[DFT (r2SCAN)] InTlAlAs₃ (No. 8): volume of the unit cell (Z = 2) = 324.7 Å³
[MACE-MPA-0 (machine-learned potential)] FeCo5Ni2 (I4/mmm): unit cell volume = 177.0 Å³, number of atoms in the cell = 16
[BLYP] LaHg₂Tl (No. 225): cell volume V (16 atoms) = 478.3 Å³, volume per atom = 29.89 Å³
[DFT (r2SCAN)] sodium hydrosulfide (No. 11): conventional cell volume = 101.9 Å³, number of atoms in the cell = 6
[r2SCANh] Cu₂Ti₃O₇ (No. 2): cell volume V = 293.0 Å³, number of atoms in the cell = 24
[DFT (r2SCAN)] SrHgSbF (P4/nmm): unit cell volume (Z = 2) = 191.0 Å³
[DFT (r2SCAN)] Sr₃Zr₂O₇ (No. 139): volume of the conventional unit cell = 358.8 Å³, number of atoms in the cell = 24
[EAM (force field)] Pd₂AuCu₄ (No. 63) (remark: doubtful: it relaxed to a cell whose proportions differ from the given one's by over 8%): cell volume = 381.0 Å³, number of atoms in the cell = 28
[DFT (PBEsol)] PdNiSi2 (Pmn21): conventional cell volume = 106.0 Å³, number of formula units Z = 2, volume per atom = 13.25 Å³
[PET-OMat-S (machine-learned potential)] Ba₄Sn₃PbS₈ (No. 1): unit cell volume (16 atoms) = 501.2 Å³
[r2SCANh+SOC] LiGeNO (No. 59): unit cell volume = 68.45 Å³, number of atoms in the cell = 8, volume per atom = 8.556 Å³
[BEEF-vdW] SnSi₃Ge₄ (No. 156): unit cell volume (8 atoms) = 192.4 Å³
[PET-OMat-S+D3(BJ) (machine-learned potential)] Sn2GeC3N8 (Pm): unit-cell volume = 139.7 Å³, number of atoms in the cell = 14, volume per atom = 9.979 Å³
[r2SCAN+U] Rb₃LiPu₂O₆ (No. 12): cell volume = 836.6 Å³, number of formula units Z = 4, volume per atom = 17.43 Å³
[SevenNet-l3i5 (machine-learned potential)] TaNb₂Mo₃ (No. 35): volume of the conventional unit cell (12 atoms) = 204.4 Å³, volume per atom = 17.03 Å³
[DFT (PBE)] InAl₅ (No. 10): unit cell volume (Z = 1) = 110.2 Å³
[r2SCAN+SOC] Ta₂W₃Mo₂ (No. 166): cell volume V (hexagonal axes, 21 atoms) = 342.3 Å³
[DFT (PBEsol)] PbHgS2 (P3m1): cell volume = 104.0 Å³, number of formula units Z = 1
[DFT (r2SCAN)] Y₅Sc₂ (No. 15): volume of the conventional unit cell = 871.6 Å³, number of atoms in the cell = 28
[DFT (r2SCAN)] Sm5Ir3 (P4/ncc): unit cell volume = 793.3 Å³, number of atoms in the cell = 32
[DFT (PBEsol)] BaLa₂MgS₅ (No. 140): cell volume (Z = 4) = 862.6 Å³
[SevenNet-l3i5 (machine-learned potential)] LuTaO4 (P-4m2): volume of the unit cell = 66.93 Å³, number of formula units Z = 1
[DFT (PBEsol)] Ta₃Nb₅N₆ (No. 38): cell volume V = 325.9 Å³, number of atoms in the cell = 28
[PBEsol+D3(BJ)] BaCuZnAl (No. 160): conventional cell volume (hexagonal axes, 12 atoms) = 267.7 Å³
[DFT (LDA)] PbB2ZrO6 (R-3): volume of the unit cell (hexagonal axes) = 357.4 Å³, number of atoms in the cell = 30, volume per atom = 11.91 Å³
[LAK] Cs4KCuO2Te (P4/mmm): unit cell volume = 335.2 Å³, number of formula units Z = 1, volume per atom = 37.24 Å³
[r2SCAN-L] MoRu3Si2 (P4/mmm): cell volume (6 atoms) = 79.60 Å³, volume per atom = 13.27 Å³
[PET-MAD-S 1.6+D3(BJ) (machine-learned potential)] monoclinic zirconia (No. 14): unit cell volume (12 atoms) = 140.3 Å³, volume per atom = 11.69 Å³
[PET-OMat-S (machine-learned potential)] Na₃AgLi₂Sb₂ (No. 156): unit-cell volume (Z = 1) = 194.7 Å³
[rev-vdW-DF2] TlLuHgSe₃ (No. 63): volume of the conventional unit cell = 653.3 Å³, number of formula units Z = 4
[rigid-ion Morse (force field)] SrBaZr₂O₆ (No. 121): volume of the unit cell = 290.4 Å³, number of formula units Z = 2
[PET-OMat-S (machine-learned potential)] cubic zinc sulfide: conventional cell volume = 161.6 Å³, number of atoms in the cell = 8